First-principles data

## defect chalcopyrite ZnGa2Se4 (102) surface (I-4, No. 82), top layer ZnGa2Se3, then Se, from the bulk band edges
HSE06 results
surface EA: 4.06 eV

## CaV5O7 (P21/m)
r²SCAN+U results
modulus of rigidity: 83.2 GPa
modulus of elasticity: 216 GPa
transverse contraction ratio: 0.30
calculated density: 4.99 g/cm^3
bulk modulus: 180 GPa
elastic anisotropy (universal index): 0.26

## CaO2 (C2/c, No. 15), chlorine substituting for oxygen (Cl_O)
r²SCAN with HSE06 band edges results
zero-phonon line for electron capture in charge state 0: 3.43 eV
Franck–Condon shift for electron capture at charge 0: 1.80 eV
mean phonon energy ħω for electron capture at q = 0: 39 meV
lower-bound estimate of the Huang–Rhys parameter S for electron trapping in charge state 0: 46.4
classical barrier height Eb for radiationless electron capture at defect charge 0: 0.36 eV
peak photon energy emitted if electron capture by the 0 charge state is radiative: 1.62 eV

## AcScTeO6 (11-20) surface (P312, No. 149), t_film = 8.0 Å
r²SCAN+rVV10 results
surface EA: 4.14 eV

## Hf2MoZn (P4/mmm, No. 123)
r²SCAN results
average interband dielectric loss factor ε″ over the 800–2500 nm band: 31

## KGdGeS4 (P2_1, No. 4), T = 300 K
r²SCAN+rVV10 results
median heat-carrier MFP: 18 nm
κ-weighted median phonon speed: 2.1 km/s
median phonon lifetime (heat-carrying modes): 7.7 ps

## Ru3CoCu6Al2 (Cm, No. 8), +4.5% uniaxial deformation along [010]
HSE06 results
DOS within ~0.4 eV of EF: 0.349 states/eV per atom
near-EF spin polarization: -18.76 %
maximum local spin moment: 2.238 Bohr magnetons

## BaPt3Ge3 (Pm-3n)
r²SCAN results
4p-projected electron count per Ge site in the occupied bands: 2.8
occupied Ge 4p band center relative to the Fermi level: -3.72 eV

## YRhBN (P4/nmm, No. 129)
r²SCAN results
plasma frequency: 3.28 eV
Fermi-surface rms average of vF: 4.25 ×10⁵ m/s
resistivity–mean free path product (ρλ): 22.7 ×10⁻¹⁶ Ω m²
ħω_p,min: 3.26 eV
largest principal value of ωp: 3.31 eV
resistivity–mean free path product along the best axis: 20.8 ×10⁻¹⁶ Ω m²

## Li4BaN2 (I4_1/amd, No. 141)
r²SCAN results
DOS effective mass md* of the conduction band: 0.34 m_e
effective DOS Nc (T = 300 K): 4.9e+18 cm^-3
energy distance from the lowest conduction band to the next: 0.93 eV
hole effective mass: 3.6 m_e
DOS effective mass m*_DOS (holes): 7.3 m_e
effective DOS Nv (T = 300 K): 4.9e+20 cm^-3

## MnPt5Cu4 (Pmma, No. 51)
r²SCAN results
atomic volume: 13.7 Å³/atom

## AgNi2AsO6 (R3, No. 146), neutral arsenic interstitial (As_i), supercell of 40 atoms
MS1 results
remark: doubtful: a label or description may not fit the structure that was computed
theoretical largest energy gap near the Fermi level: 0.739 eV
theoretical HOMO-LUMO gap: 0.739 eV

## Sr2SmNbO6 (P21/c), at 300 K
r²SCAN results
size of cubic forces relative to harmonic forces in per cent for classical thermal motion: 16
percentage contribution of four-phonon processes to the scattering of heat-carrying phonons: 14
coherences' conductivity κC as a percentage of total lattice thermal conductivity: 22

## Sr2Pd3AsP2 (Immm)
r²SCAN results
4d-projected electron count per Pd site in the occupied bands: 9.3
occupied Pd 4d band center relative to the Fermi level: -3.13 eV
4s-projected electron count per As site in the occupied bands: 1.7
occupied As 4s band center relative to the Fermi level: -11.33 eV
4p-projected electron count per As site in the occupied bands: 4.0
occupied As 4p band center relative to the Fermi level: -3.36 eV

## TaMoAs4 (P2/m, No. 10)
r²SCAN results
average nearest-neighbor distance around Ta (CN = 11): 2.845 angstrom

## Mn3ZnCN (P-3m1, No. 164)
r²SCAN results
formation energy from the elements: -0.23 eV per atom